DFT results

r2SCAN+rVV10 run on (01-1)-oriented AgBiP₂S₆ surface (P-1, triclinic), S-terminated, with S and 2 S beneath, from the bulk band edges finished: surface ionization energy = 6.01 eV